r²SCAN run on Y-Au-Ga compound Y2Au8Ga (space group Immm) finished: spectral width of the indefinite-permittivity range = 0.00 eV, average interband ε₂ between 800 and 2500 nm = 39
r²SCAN run on LaRhAl11 (space group C2/m) finished: spectral width of the indefinite-permittivity range = 0.00 eV, average interband ε₂ between 800 and 2500 nm = 78
r²SCAN run on magnesium platinum germanide (MgPt2Ge) (space group Cmcm) finished: spectral width of the indefinite-permittivity range = 0.00 eV, average interband ε₂ between 800 and 2500 nm = 29
r²SCAN+rVV10 run on In-Pb-Bi compound In4PbBi3 (space group I4/mcm) finished: spectral width of the indefinite-permittivity range = 0.00 eV, average interband ε₂ between 800 and 2500 nm = 101
r²SCAN run on MgAg2Zn9 (space group R-3m) finished: spectral width of the indefinite-permittivity range = 0.00 eV, average interband ε₂ between 800 and 2500 nm = 52
r²SCAN run on Tb-Ni-In compound TbNiIn2 (space group Cmcm) finished: spectral width of the indefinite-permittivity range = 0.00 eV, average interband ε₂ between 800 and 2500 nm = 30
r²SCAN run on Y-Mg-Pd compound Y2MgPd (space group P4/mmm) finished: spectral width of the indefinite-permittivity range = 0.00 eV, average interband ε₂ between 800 and 2500 nm = 35
r²SCAN run on Mg-Pd-In compound MgPd2In (space group Cmcm) finished: spectral width of the indefinite-permittivity range = 0.00 eV, average interband ε₂ between 800 and 2500 nm = 15
r²SCAN run on Mg-In-Ga compound Mg9InGa2 (space group P4/mmm) finished: spectral width of the indefinite-permittivity range = 0.00 eV, average interband ε₂ between 800 and 2500 nm = 41
r²SCAN run on Hf-Pt-Al compound HfPt2Al3 (space group Pmc21) finished: spectral width of the indefinite-permittivity range = 0.00 eV, average interband ε₂ between 800 and 2500 nm = 48
r²SCAN run on Ag-In-Ga compound Ag4In2Ga5 (space group Immm) finished: spectral width of the indefinite-permittivity range = 0.00 eV, average interband ε₂ between 800 and 2500 nm = 96
r²SCAN run on Ca2Ir5Si4 (space group Fmmm) finished: spectral width of the indefinite-permittivity range = 0.10 eV, average interband ε₂ between 800 and 2500 nm = 27